crystal  symmetry  system  theory  result
C3H8N4O2S  P21/c  -  r2SCAN+rVV10  electron mass (at 2° from c) 3.9 m_e; electron mass (along b) 9.9 m_e; electron mass (at 2° from the normal to the bc plane) 20 m_e
ScAuSb2  Cm  -  r2SCAN  absorption of a small sphere in water (400 to 700 nm) 16 μm²/μm³; absorption of a small sphere in water (700 to 1350 nm) 4.5 μm²/μm³
MnAlCr4S8  F-43m  T = 600 K  r2SCAN  median free path (heat carriers) 52 nm; median speed (heat carriers) 3.2 km/s; median lifetime (heat carriers) 14 ps
Sc2Ga5Al  Pbam  -  r2SCAN  resistivity times mean free path along worst axis 12.2 ×10⁻¹⁶ Ω m²
cubic IrP3 (100) on tetragonal BaCu2O2 (001)  -  -  r2SCAN+rVV10 with HSE06 band edges  valence offset (film less substrate) 1.14 eV; conduction offset (film less substrate) -0.75 eV
orthorhombic Sb2Se3 (100) on tetragonal AgInS2 (110)  -  -  r2SCAN+rVV10 with HSE06 band edges  valence offset (film less substrate) 0.14 eV; conduction offset (film less substrate) 0.02 eV
BaNd2NiO5  Immm  -  r2SCAN+U  mean phonon frequency (Ba) 82 cm-1; mean phonon frequency (Nd) 154 cm-1; mean phonon frequency (Ni) 215 cm-1; mean phonon frequency (O) 356 cm-1
C8H4N4O2Pb  C2221  -  r2SCAN+rVV10  nearest neighbours (C–H) 1.08 Å; nearest neighbours (C–O) 1.26 Å; nearest neighbours (N–N) 1.30 Å; nearest neighbours (C–N) 1.33 Å; nearest neighbours (C–C) 1.39 Å; nearest neighbours (Pb–O) 2.46 Å
cubic LaNi2 (111) on a cubic Si (111) substrate  -  -  r2SCAN+rVV10  shortest distance across 2.24 Å
Pt3GaSi2  P21/m  -  r2SCAN  permittivity at 633 nm (ε1) 0.83; permittivity at 633 nm (ε2) 19
RbBe2InF8  C2/m  -  r2SCAN  energy above hull 19 meV/atom; cohesive energy 4.69 eV/atom; density 3.39 g/cm³
Si2N2O  Cmc21  aluminum–carbon defect pair (Al_{Si}–C_{N})  HSE06  net spin moment (charge 0) 0 μB; net spin moment (charge -1) 1 μB; net spin moment (charge -2) 0 μB
InP0.125As0.875/GaSb heterostructure grown on GaSb(001)  -  -  HSE06 + SOC  electron barrier from the first layer into the second 0.823 eV; hole barrier from the first layer into the second -0.578 eV; calculated first layer's gap 0.344 eV; calculated second layer's gap 0.589 eV
Sc4PSe3  I4/mmm  -  r2SCAN  bulk modulus 90 GPa
FrLiMgPo2  I-4m2  -  r2SCAN+rVV10  energy above hull 0.0 meV/atom; density 6.19 g/cm³; formation energy with spin-orbit coupling -0.960 eV/atom
V2IrB2  Pnnm  -  r2SCAN  colour CIELAB (L*) 79; colour CIELAB (a*) 0.00; colour CIELAB (b*) 1; colour CIELAB (C*) 1
K4BiH  Cmcm  -  r2SCAN+rVV10  field gradient Vzz (Bi) -10.9 ×10²¹ V/m²; field gradient's asymmetry (Bi) 0.13; quadrupole coupling size (Bi) 111 MHz; highest NQR line (Bi) 18.6 MHz; field gradient Vzz (H) -0.108 ×10²¹ V/m²; field gradient's asymmetry (H) 0.28
La3SnO  C2/m  -  r2SCAN+rVV10  absorption of a small sphere in water (400 to 700 nm) 20 μm²/μm³; absorption of a small sphere in water (700 to 1350 nm) 6.7 μm²/μm³
Ca2SF2  P-3m1  -  r2SCAN  volume 17.3 Å³ per atom
Sc2MgHf2  P-3m1  -  r2SCAN  field gradient's asymmetry (Hf) 0.00; quadrupole coupling size (Hf) 1478 MHz; highest NQR line (Hf) 317 MHz
Cu3Pt3Te8  R-3m  -  r2SCAN+rVV10  resistivity times mean free path along worst axis 29.7 ×10⁻¹⁶ Ω m²
BaMg2Hg9  I41/amd  -  r2SCAN  bulk modulus 42 GPa
F  Cmce  -  r2SCAN+rVV10  mean Bader basin volume (F) 13.0 Å³
Ga2Al3Sb5  I-4m2  -  PBEsol+D3(BJ)  calculated smallest direct gap 0.760 eV